Compound & Symmetry & Case & Theory & Remark & Result \\
\hline
CaPb$_2$O$_2$Cl$_2$ & C2/m & element: Cl, hole: whole & r²SCAN, with a whole hole & - & first inflection point of the Cl K-edge with a full core hole 2823.3 eV; Cl K-edge first-peak energy with a full core hole 2826.7 eV; σ$_{abs}$ at the first Cl K-edge XAS peak (FCH) 0.100 Mb; Cl K-edge XANES main peak position with a full core hole 2826.7 eV \\
Ca4In3Ge4 & C2/m & - & DFT-r2SCAN & - & reflectance at a wavelength of 450 nm 56 %; reflectance at a wavelength of 550 nm 53 %; reflectance at a wavelength of 633 nm 52 %; reflectance at a wavelength of 650 nm 53 % \\
AcPuPO$_2$ & Cmcm & - & DFT-r2SCAN & - & O NQCC (absolute value) 0.594 MHz; highest-frequency O NQR line 0.158 MHz \\
Rh$_4$ZnAl$_3$ & I4/mmm & - & DFT-r2SCAN & - & reflectance at a wavelength of 450 nm 48 %; reflectance at a wavelength of 550 nm 49 %; reflectance at a wavelength of 633 nm 51 %; reflectance at a wavelength of 650 nm 52 % \\
Y3Mg3Ir2Cu & P-62m & - & DFT-r2SCAN & - & interband imaginary permittivity ε″ at 3 eV 12; interband imaginary permittivity ε″ at 5 eV 4.7 \\
Cd$_3$SeTe$_2$ & Cc & - & DFT-HSE06 & - & minimum nearest-neighbour distance 2.673 Å \\
Sc5In4Al & P4/mmm & - & DFT-r2SCAN & - & number of electrons in occupied 3d states per Sc atom 1.9; centre of gravity of the occupied Sc 3d states with respect to the Fermi energy -1.47 eV; number of electrons in occupied 5s states per In atom 1.1; centre of gravity of the occupied In 5s states with respect to the Fermi energy -5.94 eV; number of electrons in occupied 5p states per In atom 2.4; centre of gravity of the occupied In 5p states with respect to the Fermi energy -2.58 eV \\
CdPuO$_2$(TeO$_3$)$_2$ & C2/m & - & r²SCAN+rVV10 & - & conduction-band mass along the layers 5.5 mₑ; n-type DOS effective mass 9.7 mₑ; CB effective density of states at 300 K 7.5e+20 per cm³; energy offset of the next same-spin conduction band 0.22 eV; exchange splitting between the conduction band minima of the two spin channels 0.41 eV; effective mass of holes 7.3 mₑ \\
skutterudite IrAs$_3$ & - & Te incorporated on the As sublattice, growth conditions giving the lowest defect formation energy & r²SCAN with HSE06 band edges & further charges may be stable & formation energy (charge +1, Fermi level at VBM) 0.92 eV; formation energy (charge 0, Fermi level at VBM) 1.25 eV; formation energy (charge -1, Fermi level at VBM) 1.43 eV \\
Tl$_2$BiP$_2$S$_7$ & C2/c & - & DFT-HSE06 & - & formation energy from the elements -0.43 eV atom⁻¹ \\
YPt$_2$Ge$_2$ & P4/nmm & - & DFT-PBEsol & - & DOS within ~0.2 eV of E$_F$ 0.550 states/eV per atom \\
NbRuPtPd & Pmmm & - & DFT-PBEsol & - & formation energy from the elements -0.44 eV atom⁻¹ \\
BiPS$_4$ & Ibca & N incorporated on the S sublattice, Wyckoff position 16f (0.07, 0.0, 0.66), at the chemical potential limit most favorable to the defect & r²SCAN+rVV10 with HSE06 band edges & - & ΔH$_f$ (E$_F$ = E$_{VBM}$ + E$_g$/2) 2.07 eV \\
PtRuCuAl & P42/mmc & on the lattice of PtAgCuAl & PBEsol+DMFT & - & largest local d moment surviving at long times in the paramagnet 0.534 Bohr magnetons; maximum instantaneous local moment of a d shell 1.556 Bohr magnetons; effective mass enhancement 1.415 \\
CaHgGe & Pnma & - & PET-MAD-S 1.6 (machine-learned potential) & - & bulk elastic modulus 53 GPa \\
Ag$_2$Au$_3$S$_3$ & C2 & - & r²SCAN+rVV10 & - & average imaginary part of the interband relative permittivity (800–2500 nm) 4.6 \\